{"compound": "La₂RhSi₃", "space_group": "P6/mmm", "system": "Ge substituting for Si (Ge_Si), 1 in 12", "method": "optB88-vdW", "remark": "doubtful: it includes the strain energy of another functional's geometry", "substitutional energy [eV]": 0.13}
{"compound": "L21 Rh₂NiSn", "system": "Fe substituting for Ni (Fe_Ni), 1 in 8", "method": "GGA-PBEsol", "substitutional energy [eV]": -0.23}
{"compound": "BaCuSbSe₃", "space_group": "P1̄", "system": "Sn substituting for Sb (Sn_Sb), 1 in 6", "method": "r²SCAN+SOC", "remark": "doubtful: it includes the strain energy of another functional's geometry", "substitutional energy [eV]": -0.32}
{"compound": "Mn₂CoAl", "space_group": "F4̄3m", "system": "Au substituting for Co (Au_Co), 1 in 8", "method": "GGA-PBEsol", "remark": "doubtful", "substitutional energy [eV]": 1.25}
{"compound": "Mg2B", "space_group": "P-3m1", "system": "Ga substituting for B, 1 in 18", "method": "r²SCAN+SOC", "remark": "doubtful: it includes the strain energy of another functional's geometry", "substitutional energy [eV]": 1.93}
{"compound": "hexagonal Sb₂Te", "system": "P substituting for Sb (P_Sb) (site 2 of 3), 1 in 24", "method": "N12", "remark": "doubtful: it includes the strain energy of another functional's geometry", "substitutional energy [eV]": 0.85}
{"compound": "cubic KTaO₃", "system": "Se substituting for O (Se_O), 1 in 24", "method": "HSE", "remark": "doubtful: it includes the strain energy of another functional's geometry", "substitutional energy [eV]": 5.60}
{"compound": "SrTiF5", "space_group": "C2/c", "system": "Zr substituting for Ti, 1 in 4", "method": "HSE", "remark": "doubtful: it includes the strain energy of another functional's geometry", "substitutional energy [eV]": 0.87}
{"compound": "CaAl2Se4", "space_group": "Cccm", "system": "In substituting for Al, 1 in 12", "method": "r²SCAN", "substitutional energy [eV]": 1.11}
{"compound": "InGa₂Al₃Sb₆", "space_group": "Cm", "system": "Hg substituting for Ga (Hg_Ga) (site 2 of 2), 1 in 6", "method": "PBEsol+D3(BJ)", "remark": "doubtful: it includes the strain energy of another functional's geometry", "substitutional energy [eV]": 0.78}
{"compound": "Mo₃VS₃Te₅", "space_group": "P1", "system": "W substituting for Mo (W_Mo) (site 1 of 3), 1 in 6", "method": "rVV10", "remark": "doubtful: it relaxed to a cell whose proportions differ from the given one's by over 8%", "substitutional energy [eV]": 0.43}
{"compound": "In₅AlAs₂Sb₄", "space_group": "P1", "system": "P substituting for Sb (P_Sb) (site 2 of 4), 1 in 12", "method": "TM", "remark": "doubtful: it includes the strain energy of another functional's geometry", "substitutional energy [eV]": -0.30}
{"compound": "LuCuAs₂", "space_group": "P4/nmm", "system": "Au substituting for Cu (Au_Cu), 1 in 8", "method": "HSE", "substitutional energy [eV]": 0.57}
{"compound": "LaNi₄Cu", "space_group": "F4̄3m", "system": "Cd substituting for Cu (Cd_Cu), 1 in 4", "method": "MACE-MPA-0 (machine-learned potential)", "substitutional energy [eV]": -0.44}
{"compound": "Mn₂Co₂₁B₆", "space_group": "Fm3̄m", "system": "Ni substituting for Co (Ni_Co) (3-fold site), 1 in 21", "method": "GGA-PBEsol", "substitutional energy [eV]": -0.08}
{"compound": "ScSnTe", "space_group": "P4/nmm", "system": "Ti substituting for Sc (Ti_Sc), 1 in 8", "method": "GGA-PBEsol", "substitutional energy [eV]": 1.05}
{"compound": "gamma-TiAl", "space_group": "P4/mmm", "system": "Cd substituting for Al (Cd_Al), 1 in 16", "method": "r²SCAN+rVV10", "remark": "doubtful", "substitutional energy [eV]": 1.02}
{"compound": "BaScB₂O₆", "space_group": "R3̄", "system": "C substituting for B (C_B), 1 in 8", "method": "PET-MAD-S 1.6 (machine-learned potential)", "substitutional energy [eV]": 0.36}
{"compound": "BeHg₃S₄", "space_group": "I4̄2m", "system": "Cd substituting for Hg (Cd_Hg) (site 1 of 2), 1 in 24", "method": "GGA-PBEsol", "substitutional energy [eV]": -0.88}
{"compound": "CuHg₂GaTe₄", "space_group": "I4̄", "system": "Mg substituting for Cu (Mg_Cu), 1 in 5", "method": "HSE", "remark": "doubtful: it includes the strain energy of another functional's geometry", "substitutional energy [eV]": -0.62}
{"compound": "L21 Co₂MnGa", "system": "Mo substituting for Co (Mo_Co), 1 in 16", "method": "r²SCAN+rVV10", "remark": "doubtful", "substitutional energy [eV]": 1.27}
{"compound": "BaMgAsH", "space_group": "P3m1", "system": "S substituting for As (S_As), 1 in 9", "method": "GGA-PBEsol", "remark": "doubtful: it relaxed to a cell whose proportions differ from the given one's by over 8%", "substitutional energy [eV]": -0.22}
{"compound": "L21 FeCo₂Ge", "system": "As substituting for Fe (As_Fe), 1 in 8", "method": "MACE-MPA-0 (machine-learned potential)", "substitutional energy [eV]": 1.01}
{"compound": "ordered VMoGe₁.₅Si₂.₅", "space_group": "Amm2", "system": "Fe substituting for vanadium (Fe_V) (next to 3 Ge and 7 Si), 1 in 6", "method": "rev-vdW-DF2", "remark": "doubtful: it includes the strain energy of another functional's geometry", "substitutional energy [eV]": 0.84}